Calculated properties

Within r2SCAN meta-GGA, Hf5W3O19 in C2 is found to have a total magnetic moment per formula unit of 0.00 Bohr magnetons.

Within r2SCAN meta-GGA, BaPtIn2 in Cmcm is found to have a magnetic moment of 0.00 μB/formula unit.

Within r2SCAN meta-GGA, CsLiMgH4 in P63mc is found to have a magnetic moment of 0.00 μB/formula unit.

Sn2TeI2 in R-3m was studied in rev-vdW-DF2, where its total magnetic moment per formula unit equals 0.00 μB.

Within AM05, ScMn2Ga4 in I4/mmm, #139 (remark: other calculations of this phase find no net moment) is found to have a net magnetic moment of 4.07 μB per formula unit.

Within r²SCAN+rVV10, Cs2SnSe3 in C2/m, #12 is found to have a total spin moment of 0.00 μB/formula unit.

Rb3Ni2PaO6 in C2/m, #12 was studied in r²SCAN+U, where its net moment equals 4.00 μB/formula unit.

Nd2Pt3P in Fmmm, #69 was studied in r2SCAN meta-GGA (remark: 4f moments left out), where its magnetic moment equals 0.00 μB per formula unit.